1. UTl2KCl8 (P2/m): r2SCAN+rVV10 other spins edge below the valence band top 0.03 eV, other spins edge above the conduction band bottom 0.30 eV
2. Al2Ga3Mg (Cmmm): DFT (r2SCAN) reflectance (450 nm) 90 %, reflectance (550 nm) 87 %, reflectance (633 nm) 88 %, reflectance (650 nm) 87 %
3. BeKPO4 (Pna21), nitrogen atom occupying an oxygen lattice site (N_O), site 4a at 0.25 0.04 0.23: r2SCAN with HSE06 band edges emission width at 300 K (electron capture at charge 0) 0.92 eV
4. AuPSe4 (P-1): r2SCAN+rVV10 energy above hull 0.0 meV/atom, cohesive energy 3.10 eV/atom, density 5.27 g/cm³, formation energy with spin-orbit coupling -0.073 eV/atom
5. Ag3CsSe2 (C2/m), holes: HSE06 + spin-orbit coupling Seebeck coefficient at 900 K (doping 1e+18 per cm³) 558 μV/K, Seebeck coefficient at 900 K (doping 1e+19 per cm³) 474 μV/K, Seebeck coefficient at 900 K (doping 1e+20 per cm³) 280 μV/K
6. SnIn3Ag4 (Pmm2): DFT (r2SCAN) interband ε2 (3 eV) 7.2, interband ε2 (5 eV) 2.6
7. Pt2Pb2Rb2O7 (P-1): hybrid DFT (HSE06) volume 17.1 Å³ per atom
8. C30H24CdN4O8 (P-1): r2SCAN+rVV10 mean electron mass 7.60 electron masses